{"formula": "N2TiZr2", "sg": "C2/m", "xc": "r2SCAN", "net moment per formula unit [μB]": 0.00}